At the HSE06 + SOC level, orthorhombic Ba₂LaSnS₅ (Cmc2₁, orthorhombic) shows an undoped conductivity σ divided by scattering time τ at 300 K of 99 ×10¹⁸ per Ω m s, an undoped conductivity σ divided by scattering time τ at 600 K of 99 ×10¹⁸ per Ω m s and an undoped conductivity σ divided by scattering time τ at 900 K of 99 ×10¹⁸ per Ω m s.
At the DFT (r2SCAN) level, Ni4RuGa5 (P4/mmm) shows an elastic constant C11 of 230 GPa, an elastic constant C12 of 160 GPa, an elastic constant C13 of 158 GPa, an elastic constant C33 of 246 GPa, an elastic constant C44 of 95.4 GPa and an elastic constant C66 of 102 GPa.
At the DFT (r2SCAN) level, Sc3FePd2 (P4/mmm) shows an imaginary part of the interband dielectric function at 3 eV of 7.6 and an imaginary part of the interband dielectric function at 5 eV of 11.
At the DFT (r2SCAN) level, tetragonal TiSnO₄ (I4̄m2, tetragonal) (absolute temperature 600 K) shows an a-axis lattice thermal conductivity of a single 100 nm grain of 4.6 W/(m·K), a b-axis lattice thermal conductivity of a single 100 nm grain of 4.6 W/(m·K) and an intragranular κ_lat along the c axis (grain size 100 nm) of 2.1 W/(m·K).
According to r2SCAN+rVV10, rhombohedral LaY₂ScSe₆(011̄2) (R3, rhombohedral) (outermost layer 2 Se, subsurface La and, on the other side, outermost layer Se, subsurface Se and Y) has an averaged surface energy E_surf of 0.60 J m⁻² and an average isotropic surface stress (positive = tensile) of 0.3 N/m.
According to LAK, orthorhombic zinc germanium dinitride(010) (12.8 Å thick film) has a surface electron affinity (EA) of 4.0 eV.
At the r2SCAN+rVV10 with HSE06 band edges level, Li substituting for Zn (Li(Zn)) in tetragonal AgZn₂AlTe₄ (I4̄2m, tetragonal) (under the most favorable growth conditions for the defect) shows an E_form at the VBM (q = 0) of 0.82 eV and an E_form at the VBM (q = -1) of 0.87 eV.
At the DFT (r2SCAN) level, GaAl3N4 (R3m) (at 8 GPa) (remark: without LO-TO splitting) shows a maximum zone-center phonon frequency (no LO-TO splitting) of 878 cm⁻¹.
At the DFT (r2SCAN) level, orthorhombic Mg₅AgAu₂ (Pbam, orthorhombic) shows an imaginary part of the interband dielectric function at 3 eV of 5.0 and an imaginary part of the interband dielectric function at 5 eV of 2.6.
At the r2SCAN+rVV10 level, hexagonal BaAs (P6̄m2, hexagonal) shows an elastic shear modulus of 17.4 GPa, a modulus of elasticity in tension of 44.9 GPa, a Poisson coefficient of 0.29, a density of 4.92 g/cm³, a modulus of hydrostatic compression of 34.6 GPa and a universal anisotropy of 0.39.
At the DFT (r2SCAN) level, Hf4AlGeN2 (P-6m2) shows an average QTAIM atomic volume of Hf of 13.9 Å³, an average QTAIM atomic volume of Al of 22.0 Å³, an average QTAIM atomic volume of Ge of 21.8 Å³ and an average QTAIM atomic volume of N of 11.8 Å³.
At the hybrid DFT (HSE06) level, tetragonal Ti₃ReCo₂ (P4/mmm, tetragonal) shows a calculated band gap Eg of 0.0 eV.
According to r2SCAN+U, tetragonal La₂MoO₅ (I4/m, tetragonal) has an E_f of -3.1 eV atom⁻¹.
At the r2SCAN with HSE06 band edges level, N substituting for O (N(O)) in Ruddlesden-Popper Sr₂HfO₄ (I4/mmm, tetragonal) (multiplicity 4, Wyckoff letter c, fractional position 0, 0.5, 0) (remark: further charges may be stable; The perfect crystal gains by a distortion that a defect or a carrier set off in another calculation, so it is probably unstable at 0 K, and these numbers are for the undistorted form) shows a charge-state transition level (+3/+2) under the CBM of 4.24 eV, a charge-state transition level (+2/+1) referenced to the VBM of 1.50 eV, a charge-state transition level (+2/+1) under the CBM of 3.77 eV, a charge-state transition level (+1/0) referenced to the VBM of 1.72 eV and a charge-state transition level (+1/0) under the CBM of 3.55 eV.
According to r2SCAN+rVV10, tetragonal Tl₄HgCl₆ (P4/mnc, tetragonal) has an average Tl Bader charge of 0.74 e, an average Hg Bader charge of 0.87 e and an average Cl Bader charge of -0.64 e.
At the DFT (r2SCAN) level, monoclinic KBC₉N₃F₅ (P2₁/c, monoclinic) shows an E_f of -0.5 eV atom⁻¹.
According to hybrid DFT (HSE06), monoclinic Hf₂Ti₂P₅ (C2/m, monoclinic) has a DOS near EF (about ±0.4 eV) of 0.249 states/eV per atom.
At the DFT (PBEsol) level, rhombohedral ZnBi₂ZrO₆ (R3, rhombohedral) (remark: doubtful) shows a reciprocal of the direction-averaged inverse hole effective mass of 1.445 mₑ.
According to DFT (PBEsol), cubic Cs₃SeO₄H (P4̄3m, cubic) has a reciprocal of the direction-averaged inverse hole effective mass of 0.573 mₑ, a VRH shear modulus G of 10.41 GPa, an E_VRH of 26.67 GPa, an elastic stiffness c11 of 33.80 GPa and an elastic stiffness c12 of 13.47 GPa.
According to DFT (PBEsol), hexagonal Ta₄V₃ (P6/mmm, hexagonal) has a DOS near EF (about ±0.4 eV) of 1.024 states/eV per atom, a VRH shear modulus G of 62.75 GPa, an E_VRH of 170.9 GPa, an elastic stiffness c11 of 273.8 GPa, an elastic stiffness c12 of 174.9 GPa and an elastic stiffness c13 of 153.4 GPa.
At the r2SCAN+rVV10 with HSE06 band edges level, vanadium substituting for Ge in orthorhombic germanium(IV) selenide (Fdd2, orthorhombic) (Wyckoff 16b, (x, y, z) = (0.12, 0.14, -0.02)) shows a 300 K emission peak width (FWHM) for capture of a VBM hole by the -1 charge state of 0.31 eV.
According to DFT (r2SCAN), monoclinic Zr₂Pd₃Cu₄ (C2/m, monoclinic) has a worst-axis ρ0λ of 22.9 ×10⁻¹⁶ Ω m².
According to DFT (r2SCAN), cubic CoNi₅ (F4̄3m, cubic) has a calculated band gap Eg of 0.0 eV.
According to r2SCAN+rVV10, P3221 SiO2(01-11) on Immm Li2PdO2(001) has a shortest interfacial contact distance of 1.64 Å.
At the r2SCAN + SOC level, electrons in MoSeS (P-3m1) (remark: The undoped crystal's own electrons and holes change the coefficient by 10 μV/K or more up to 10¹⁹ per cm³ at 900 K, and the second set's often at heavier doping and lower temperature too. Those values hang on the gap, and on giving electrons and holes the same relaxation time. r2SCAN usually makes a gap too narrow. HSE06 gives these bands a gap of 1.29 eV) shows a peak thermoelectric power factor per relaxation time at 300 K of 35 ×10¹⁰ W/(m K² s), a peak thermoelectric power factor per relaxation time at 600 K of 71 ×10¹⁰ W/(m K² s) and a peak thermoelectric power factor per relaxation time at 900 K of 89 ×10¹⁰ W/(m K² s).
According to PBEsol+DMFT, rhombohedral Zr₃CrN₄ (R3̄m, rhombohedral) has a largest screened d-shell local moment in the paramagnetic phase of 1.945 μ_B and a largest unscreened (instantaneous) d-shell local moment of 2.464 μ_B.
At the DFT (r2SCAN) level, YZr2Sn (Cmcm) shows an elastic constant C11 of 115 GPa, an elastic constant C12 of 44.5 GPa, an elastic constant C13 of 68.4 GPa, an elastic constant C22 of 173 GPa, an elastic constant C23 of 43.0 GPa and an elastic constant C33 of 115 GPa.
According to r2SCAN+rVV10, monoclinic ordered K₁.₅Li₀.₅UTe₃ (C2/m, monoclinic) has a calculated E_CBM − E_VBM in the gapped spin channel of 2.23 eV.
At the r2SCAN+U level, CaTi2O4 (Pnma) shows an energy above the convex hull of 15 meV/atom and a density of 4.28 g/cm³.
According to DFT (r2SCAN), Rb2CeW3O12 (R-3m) has an average QTAIM atomic volume of Rb of 30.7 Å³, an average QTAIM atomic volume of Ce of 15.7 Å³, an average QTAIM atomic volume of W of 8.6 Å³ and an average QTAIM atomic volume of O of 15.8 Å³.
According to r2SCAN+rVV10, C7H12N6 (P-1) has an elastic constant C11 of 46.1 GPa, an elastic constant C12 of 14.6 GPa, an elastic constant C13 of 17.9 GPa, an elastic constant C22 of 21.9 GPa, an elastic constant C23 of 15.4 GPa and an elastic constant C33 of 51.6 GPa.
At the r2SCAN+rVV10 level, orthorhombic KHgAlBr₄ (Imma, orthorhombic) shows an occupied Br 4p band centre relative to the VBM of -2.77 eV.